[DFT-PBEsol] CsZnAs [C2/m]: unit-cell volume (12 atoms) = 379.9 Å³
[DFT (r2SCAN)] tetragonal scheelite BiVO4 [I41/a]: unit-cell volume (24 atoms) = 304.8 Å³
[r2SCAN+rVV10] RbZnP [P63/mmc]: unit-cell volume = 153.8 Å³, number of formula units Z = 2
[DFT (r2SCAN)] LaCuHf2N4 [Cmcm]: unit-cell volume (Z = 4) = 405.5 Å³
[r2SCAN+U+rVV10] MnWBr5 [C2/m]: unit-cell volume (Z = 4) = 841.4 Å³
[DFT-PBEsol] Hf8Rh2AgAu [I4/mmm]: unit-cell volume = 457.5 Å³, number of formula units Z = 2, volume per atom = 19.06 Å³
[DFT (r2SCAN)] TiNi12Si3 [Im-3m]: unit-cell volume (32 atoms) = 340.5 Å³
[MACE-MPA-0 (machine-learned potential)] SnGeSi [P3m1]: unit-cell volume = 312.7 Å³, number of atoms in the cell = 12
[DFT-PBEsol] Sr2LaMg3Pd6Hg3 [F222]: unit-cell volume = 1288 Å³, number of atoms in the cell = 60
[DFT-PBEsol] SiSn [Pmma]: unit-cell volume = 106.7 Å³, number of formula units Z = 2
[hybrid DFT (HSE06)] Rb2AgAuTe2 [P-6m2]: unit-cell volume (6 atoms) = 207.4 Å³, volume per atom = 34.56 Å³
[DFT-PBEsol] CaRu2S4O2 [C2]: unit-cell volume (18 atoms) = 291.8 Å³
[DFT (r2SCAN)] SrIr [P63/mmc]: unit-cell volume = 109.9 Å³, number of formula units Z = 2
[PET-OMAD-S (machine-learned potential)] rock-salt PbTe [Fm-3m]: unit-cell volume = 267.1 Å³, number of atoms in the cell = 8
[DFT-PBEsol] Ti4C3Sb [C2/m]: unit-cell volume = 196.5 Å³, number of formula units Z = 2
[DFT-PBEsol] ordered Mg0.125Cd0.25Zn0.625Se [P3m1]: unit-cell volume (16 atoms) = 387.1 Å³, volume per atom = 24.20 Å³
[DFT (r2SCAN)] Zr2Mn3Ge [C2/m]: unit-cell volume = 198.0 Å³, number of formula units Z = 2
[DFT (r2SCAN)] Ac2MgSiO6 [Fm-3m]: unit-cell volume = 466.8 Å³, number of atoms in the cell = 40
[PET-MAD-S 1.6 (machine-learned potential)] Al4PAs3 [Pmm2]: unit-cell volume = 178.5 Å³, number of formula units Z = 1, volume per atom = 22.31 Å³
[SevenNet-l3i5 (machine-learned potential)] V3Nb [P4/mmm]: unit-cell volume = 59.17 Å³, number of atoms in the cell = 4
[WC] L12 MgAg3: unit-cell volume = 69.02 Å³, number of formula units Z = 1, volume per atom = 17.25 Å³
[SCAN+rVV10] TlSe-type InGaSe2: unit-cell volume = 405.8 Å³, number of formula units Z = 4
[DFT-PBEsol] Ta2VFeCo2 [C2/m]: unit-cell volume = 153.2 Å³, number of formula units Z = 2
[DFT (r2SCAN)] CaLaNi2As2 [P-3m1]: unit-cell volume = 119.4 Å³, number of formula units Z = 1, volume per atom = 19.91 Å³